According to HSE06 + spin-orbit coupling, Ag2ZnSnTe2S2 in Fmm2 has an intrinsic S_cc(300 K) of -417 μV/K, an intrinsic S_cc(600 K) of -243 μV/K and an intrinsic S_cc(900 K) of -203 μV/K.

According to HSE06 + spin-orbit coupling, hexagonal TlScS2 in #194 has a Seebeck coefficient S_a of the undoped material at 900 K of 32 μV/K and an intrinsic S_cc(900 K) of 684 μV/K.

At the HSE06 + spin-orbit coupling level, trigonal GaSiTe3 in #162 shows a Seebeck coefficient S_a of the undoped material at 300 K of 247 μV/K, a Seebeck coefficient S_a of the undoped material at 600 K of 55 μV/K, a Seebeck coefficient S_a of the undoped material at 900 K of -45 μV/K, an intrinsic S_cc(300 K) of -687 μV/K, an intrinsic S_cc(600 K) of -403 μV/K and an intrinsic S_cc(900 K) of -252 μV/K.

According to HSE06 + spin-orbit coupling, trigonal ordered Mg0.5Hg0.5S in #156 has a Seebeck coefficient S_a of the undoped material at 900 K of -564 μV/K and an intrinsic S_cc(900 K) of -936 μV/K.

According to r2SCAN + spin-orbit coupling, tetragonal BeZnGe2As4 in #82 (remark: The undoped crystal's own electrons and holes change the coefficient by 10 μV/K or more up to 10¹⁸ per cm³ at 900 K, and the second set's often at heavier doping and lower temperature too. Those values hang on the gap, and on giving electrons and holes the same relaxation time. r2SCAN usually makes a gap too narrow. HSE06 gives these bands a gap of 1.20 eV) has an intrinsic thermopower at 600 K of -128 μV/K and an intrinsic thermopower at 900 K of -62 μV/K.

According to r2SCAN + spin-orbit coupling, orthorhombic LaCoAl4 in #51 (remark: The undoped crystal's own electrons and holes change the coefficient by 10 μV/K or more up to 10²⁰ per cm³ at 300 K, up to 10²¹ at 600 K and up to 10²¹ at 900 K, and the second set's often at heavier doping and lower temperature too. Those values, of which some even have their sign reversed, hang on the overlap, and on giving electrons and holes the same relaxation time. HSE06 gives these bands no gap) has an intrinsic thermopower at 300 K of -5 μV/K, an intrinsic thermopower at 600 K of -9 μV/K and an intrinsic thermopower at 900 K of -8 μV/K.

According to HSE06 + spin-orbit coupling, CuAu-ordered InGaP2 in P-4m2 has an intrinsic thermopower at 900 K of -494 μV/K.

According to r2SCAN + spin-orbit coupling, PbTiO4 in I41md has an intrinsic thermopower at 900 K of -598 μV/K.

At the r2SCAN + spin-orbit coupling level, Li3PrSb2 in P-3m1 (remark: The undoped crystal's own electrons and holes change the coefficient by 10 μV/K or more up to 10¹⁹ per cm³ at 300 K, up to 10²⁰ at 600 K and up to 10²⁰ at 900 K, and the second set's often at heavier doping and lower temperature too. Those values, of which some even have their sign reversed, hang on the overlap, and on giving electrons and holes the same relaxation time. r2SCAN can close a real gap. In the DFT code and without spin-orbit coupling, HSE06 gives these bands a gap of 0.07 eV) shows an intrinsic thermopower at 300 K of -39 μV/K, an intrinsic thermopower at 600 K of -36 μV/K and an intrinsic thermopower at 900 K of -31 μV/K.

At the r2SCAN + spin-orbit coupling level, monoclinic BeAs2 in #14 (remark: The undoped crystal's own electrons and holes change the coefficient by 10 μV/K or more up to 10¹⁸ per cm³ at 900 K, and the second set's often at heavier doping and lower temperature too. Those values hang on the gap, and on giving electrons and holes the same relaxation time. r2SCAN usually makes a gap too narrow. HSE06 gives these bands a gap of 1.40 eV) shows an intrinsic S(600 K) along the σ_max axis of 30 μV/K, an intrinsic S(900 K) along the σ_max axis of -11 μV/K, an undoped Seebeck coefficient along the second-best conducting direction at 600 K of 340 μV/K, an undoped Seebeck coefficient along the second-best conducting direction at 900 K of 243 μV/K, a zero-doping Seebeck coefficient at 600 K in the third most conductive principal direction of -342 μV/K and a zero-doping Seebeck coefficient at 900 K in the third most conductive principal direction of -229 μV/K.

According to HSE06 + spin-orbit coupling, hexagonal MoNiP2 in #194 has an intrinsic thermopower at 300 K of 1 μV/K and an intrinsic thermopower at 600 K of -1 μV/K.

According to HSE06 + spin-orbit coupling, monoclinic BiSb3Te3S3 in #8 has an intrinsic thermopower at 300 K of -65 μV/K, an intrinsic thermopower at 600 K of -43 μV/K and an intrinsic thermopower at 900 K of -35 μV/K.

At the HSE06 + spin-orbit coupling level, InSbS in Cm shows an intrinsic S(600 K) along the σ_max axis of -633 μV/K, an intrinsic S(900 K) along the σ_max axis of -418 μV/K, an undoped Seebeck coefficient along the second-best conducting direction at 600 K of -43 μV/K, an undoped Seebeck coefficient along the second-best conducting direction at 900 K of -37 μV/K, a zero-doping Seebeck coefficient at 600 K in the third most conductive principal direction of -428 μV/K and a zero-doping Seebeck coefficient at 900 K in the third most conductive principal direction of -312 μV/K.

At the HSE06 + spin-orbit coupling level, cubic PbTe2 in #205 shows an intrinsic thermopower at 300 K of -39 μV/K, an intrinsic thermopower at 600 K of 36 μV/K and an intrinsic thermopower at 900 K of 78 μV/K.

According to r2SCAN + spin-orbit coupling, orthorhombic Ca5As4 in #64 (remark: The undoped crystal's own electrons and holes change the coefficient by 10 μV/K or more up to 10¹⁹ per cm³ at 600 K and up to 10²⁰ at 900 K, and the second set's often at heavier doping and lower temperature too. Those values, of which some even have their sign reversed, hang on the gap, and on giving electrons and holes the same relaxation time. r2SCAN usually makes a gap too narrow. HSE06 gives these bands a gap of 0.80 eV) has an intrinsic thermopower at 300 K of -4 μV/K, an intrinsic thermopower at 600 K of -49 μV/K and an intrinsic thermopower at 900 K of -74 μV/K.

According to r2SCAN + spin-orbit coupling, Ba2SiN2 in Cmce (remark: The undoped crystal's own electrons and holes change the coefficient by 10 μV/K or more up to 10²⁰ per cm³ at 300 K, up to 10²⁰ at 600 K and up to 10²¹ at 900 K, and the second set's often at heavier doping and lower temperature too. Those values, of which some even have their sign reversed, hang on the overlap, and on giving electrons and holes the same relaxation time. r2SCAN can close a real gap) has an intrinsic thermopower at 300 K of 2 μV/K, an intrinsic thermopower at 600 K of -5 μV/K and an intrinsic thermopower at 900 K of -9 μV/K.